Simulation summary

HfZrO4 (001) (P21) on a W (100) (Im-3m) substrate was studied in r²SCAN+rVV10 (remark: this method missed its lab check), where its bulk static dielectric constant of the film material along the film normal equals 19.9 and its bulk high-frequency dielectric constant of the film material along the film normal equals 4.82. Within r²SCAN+rVV10, Pnma SrZrO3(010) on Pnma SrRuO3(010) (remark: this method missed its lab check) is found to have a bulk static dielectric constant of the film material along the film normal of 36.0 and a bulk high-frequency dielectric constant of the film material along the film normal of 4.25.